Na6CdSn2 (C2/m), (100) biaxial strain, ε = -3% by DFT (r2SCAN) -> strain along the (100) plane normal 1.669 %